Compound	Space group	System	Functional	Remark	Result
tetragonal strontium ruthenium rhodium arsenide SrRuRhAs2	I-4m2, No. 119	-	DFT (r2SCAN)	-	elastic constant (C11) 190 GPa; elastic constant (C12) 76.2 GPa; elastic constant (C13) 53.9 GPa; elastic constant (C33) 96.2 GPa; elastic constant (C44) 19.4 GPa; elastic constant (C66) 90.9 GPa
In0.4375Al0.3125Ga0.25Sb/In0.9375Al0.0625As on GaSb(110)	-	-	HSE06 + SOC	-	electron barrier from the first layer into the second -1.032 eV; hole barrier from the first layer into the second 0.679 eV; calculated first layer's gap 0.687 eV; calculated second layer's gap 0.334 eV
Ta3Cr	P4/mmm	-2% biaxial strain in the (100) plane	hybrid DFT (HSE06)	-	lowest optical phonon at the zone centre (negative if imaginary) 68.40 cm⁻¹
α-aluminum oxide	R-3c, No. 167	nearest-neighbor Cu_i–La_Al pair	hybrid DFT (HSE06)	La_Al–Cu_i(+2) is lower with its parts further apart	net spin moment (charge +2) 1 μB
Ag2P2O7	C2/c	at 300 K	DFT (r2SCAN)	-	lattice thermal conductivity within one 100 nm grain (a) 2.5 W/(m K); lattice thermal conductivity within one 100 nm grain (b) 1.6 W/(m K); lattice thermal conductivity within one 100 nm grain (c) 2.1 W/(m K)
monoclinic potassium plutonium tin bromide K2PuSnBr8	P2/m, No. 10	-	r2SCAN+rVV10	-	electron density of states mass 7.5 m_e; effective density of conduction states at 300 K 5.1e+20 per cm³; distance to the next conduction band of its spin 0.06 eV; hole mass 3.7 m_e; hole density of states mass 5.3 m_e; effective density of valence states at 300 K 3.1e+20 per cm³
Na2SrPuF8	I-4m2	-	r2SCAN+U	-	sizes of spin moments (with spin-orbit coupling, Pu) 3.44 μB; net spin moment (with spin-orbit coupling) 3.85 μB per formula unit
hexagonal La5Si3C	P63/mcm, No. 193	-	DFT (r2SCAN)	-	field gradient Vzz (Si) 3.93 ×10²¹ V/m²; field gradient's asymmetry (Si) 0.19; field gradient Vzz (C) -0.85 ×10²¹ V/m²; field gradient's asymmetry (C) 0.00
davanite (K2TiSi6O15)	-	n-type carriers	HSE06 + SOC	The electrons are so heavy that they may hop rather than move in bands, which the calculation assumes	Seebeck coefficient at 600 K (doping 1e+18 per cm³) -798 μV/K; Seebeck coefficient at 600 K (doping 1e+19 per cm³) -600 μV/K; Seebeck coefficient at 600 K (doping 1e+20 per cm³) -401 μV/K; Seebeck coefficient at 600 K (doping 1e+21 per cm³) -201 μV/K
La6InGa	P4/mmm	-	DFT (r2SCAN)	-	electrons per atom (filled shells, La 5d) 2.3; band centre from the Fermi level (filled shells, La 5d) -1.06 eV; electrons per atom (filled shells, La 4f) 0.1; band centre from the Fermi level (filled shells, La 4f) -0.76 eV; electrons per atom (filled shells, In 5s) 1.2; band centre from the Fermi level (filled shells, In 5s) -5.17 eV
(11-20)-oriented hexagonal intermetallic HfAuAl surface	P63/mmc, No. 194	4.4 Å thick layer	SCAN+rVV10	-	density of states within about 0.2 eV of the Fermi level 0.758 states/eV per atom
chalcopyrite GaAs0.5P0.5	I-42d, No. 122	-	DFT (r2SCAN)	-	largest longitudinal e 0.22 C/m²; largest longitudinal d 1.7 pC/N; largest shear d 2.9 pC/N; size of hydrostatic d 0.0 pC/N; largest longitudinal g 15.0 mV m/N; largest thickness coupling k2 0.3 %
triclinic CoSb2S2O4F12	P-1, No. 2	-	r2SCAN+U+rVV10 and HSE06	-	electronic permittivity 2.19; ionic permittivity 2.03; refractive index 1.48; birefringence 0.058; reflectance below the gap 0.037; electronic polarisability 20.7 Å³ per formula unit
Mg5Pd2Sn2	Cmce	-	DFT (r2SCAN)	-	unscreened plasma energy of free electrons 5.18 eV; least unscreened plasma energy over polarisations 3.62 eV; lowest plasmon 10.78 eV; plasmonic quality −ε1/ε2 at 633 nm 1.1; sunlight absorbed by an opaque piece 25 %; daylight through a 10 nm film 25 %
Ba4Sr3	P6/mmm	-	DFT (r2SCAN)	-	plasma frequency 1.33 eV; rms Fermi velocity 2.21 ×10⁵ m/s; resistivity times mean free path 70.2 ×10⁻¹⁶ Ω m²; lowest plasma frequency 1.15 eV; highest plasma frequency 1.62 eV; resistivity times mean free path along best axis 48.1 ×10⁻¹⁶ Ω m²
monolayer WSSe (S side down)/TiTe2	-	-	r2SCAN+rVV10	-	unrelaxed work of separation 0.273 J/m²; spacing 3.539 Å; work function of the contact 5.027 eV; change of vacuum level on adding the sheet -0.739 eV
trigonal Nb3SI3Br4	P3m1, No. 156	-	r2SCAN+rVV10	-	calculated least direct gap with spin-orbit coupling 0.82 eV
CoNi3GeSi3	R3	+1.5% biaxial strain in the (0001) plane	DFT (PBEsol)	-	volume 11 Å³/atom
tetragonal intermetallic Ca2Pd2Au5In	P4/mbm, No. 127	-	DFT (r2SCAN)	-	interband ε2 (0.5 eV) 91; interband ε2 (0.75 eV) 60; interband ε2 (1 eV) 53; interband ε2 (1.25 eV) 27; interband ε2 (1.5 eV) 19; interband ε2 (2 eV) 10
monoclinic NiZr4(PO4)6	Pc, No. 7	-	r2SCAN+U	-	energy above hull 7 meV/atom; density 3.32 g/cm³
tetragonal intermetallic LiSrGa	I4/mmm, No. 139	-	DFT (r2SCAN)	-	mean Bader basin volume (Li) 4.0 Å³; mean Bader basin volume (Sr) 24.8 Å³; mean Bader basin volume (Ga) 50.1 Å³
orthorhombic magnesium cadmium zinc oxide Mg14CdZnO16	Pmmm, No. 47	-	hybrid DFT (HSE06)	-	electronic permittivity 3.18; refractive index 1.78; birefringence 0.014; reflectance below the gap 0.079; electronic polarisability 31.0 Å³ per formula unit
Pm-3m ScAl3(110) on I4/mcm Mo5Si3(110)	-	-	r2SCAN+rVV10	-	work of separation 3.31 J/m²; shortest distance across 2.45 Å; contact potential -0.480 eV
Zr3Ni4Bi4	I-42m	at 600 K	DFT (r2SCAN)	-	median free path (heat carriers) 47 nm; median speed (heat carriers) 2.2 km/s; median lifetime (heat carriers) 21 ps